1. CaY2CSb in P4/mmm, no. 123: r²SCAN ρλ figure of merit along the worst transport axis 23.3 ×10⁻¹⁶ Ω m²
2. Ti2Pd2Cu3 intermetallic in C2/m, no. 12: r²SCAN ρλ figure of merit along the worst transport axis 46.0 ×10⁻¹⁶ Ω m²
3. iron nickel arsenide (FeNiAs) in Pm, no. 6: r²SCAN ρλ figure of merit along the worst transport axis 89.1 ×10⁻¹⁶ Ω m²
4. Ta4GeP in P4/mcc, no. 124: r²SCAN ρλ figure of merit along the worst transport axis 21.4 ×10⁻¹⁶ Ω m²
5. Ti6Ga5Al in C2/m: r²SCAN ρλ figure of merit along the worst transport axis 13.5 ×10⁻¹⁶ Ω m²
6. Ca2Ag5 intermetallic in Ibam, no. 72: r²SCAN ρλ figure of merit along the worst transport axis 18.3 ×10⁻¹⁶ Ω m²
7. Ag3GeI2F6 in C2/m, no. 12: r²SCAN ρλ figure of merit along the worst transport axis 78.2 ×10⁻¹⁶ Ω m²
8. titanium manganese gallium carbide (Ti2Mn4Ga3C3) in C2/c, no. 15: r²SCAN ρλ figure of merit along the worst transport axis 36.1 ×10⁻¹⁶ Ω m², current spin polarization 5 %
9. rhodium gallium germanide (Rh6Ga5Ge) in Cmmm, no. 65: r²SCAN ρλ figure of merit along the worst transport axis 17.1 ×10⁻¹⁶ Ω m²
10. vanadium cobalt boride (VCoB3) in Cmcm, no. 63: r²SCAN ρλ figure of merit along the worst transport axis 29.3 ×10⁻¹⁶ Ω m²
11. bismuth manganese rhodium oxide (BiMnRhO6) in P4_2nm, no. 102: r2SCAN+U ρλ figure of merit along the worst transport axis 106 ×10⁻¹⁶ Ω m², current spin polarization 100 %
12. chromium boride (Cr3B4) in Immm, no. 71: r²SCAN ρλ figure of merit along the worst transport axis 23.7 ×10⁻¹⁶ Ω m²
13. BaPdAuSb2 in P21/m: r2SCAN+rVV10 ρλ figure of merit along the worst transport axis 39.6 ×10⁻¹⁶ Ω m²
14. HgSnPo in P4/nmm: r2SCAN+rVV10 ρλ figure of merit along the worst transport axis 101 ×10⁻¹⁶ Ω m²
15. Y3Mg3RhCu2 intermetallic in P-62m, no. 189: r²SCAN ρλ figure of merit along the worst transport axis 21.4 ×10⁻¹⁶ Ω m²
16. Zr6O2N in Pnnm: r²SCAN ρλ figure of merit along the worst transport axis 31.7 ×10⁻¹⁶ Ω m²
17. strontium zinc gallium germanide (SrZnGa2Ge) in Imm2, no. 44: r²SCAN ρλ figure of merit along the worst transport axis 41.8 ×10⁻¹⁶ Ω m²
18. Zr2Rh4Pd2B in I4/mmm: r²SCAN ρλ figure of merit along the worst transport axis 26.4 ×10⁻¹⁶ Ω m²
19. niobium vanadium gold nitride (Nb2VAuN) in P4/mmm, no. 123: r²SCAN ρλ figure of merit along the worst transport axis 24.9 ×10⁻¹⁶ Ω m²
20. TaPd6Au intermetallic in P4/mmm, no. 123: r²SCAN ρλ figure of merit along the worst transport axis 20.8 ×10⁻¹⁶ Ω m²
21. actinium rhenium hydride (AcReH9) in P6_3/mmc, no. 194: r²SCAN ρλ figure of merit along the worst transport axis 298 ×10⁻¹⁶ Ω m²
22. MgGa4Al intermetallic in P-6m2, no. 187: r²SCAN ρλ figure of merit along the worst transport axis 15.5 ×10⁻¹⁶ Ω m²
23. YMg2Ru in Cmcm: r²SCAN ρλ figure of merit along the worst transport axis 19.4 ×10⁻¹⁶ Ω m²
24. Fe4RhPd5 in C2/m: r²SCAN ρλ figure of merit along the worst transport axis 13.9 ×10⁻¹⁶ Ω m², current spin polarization 67 %